Simulation summary

Within GGA-PBEsol, MgCaAsCl (space group #25) is found to have a cell volume V (4 atoms) of 94.34 Å³ and a volume per atom of 23.58 Å³.
Within GGA-PBEsol, Sn$_4$S$_2$SeTe (space group #12) is found to have a cell volume V of 414.3 Å³ and a number of formula units Z of 2.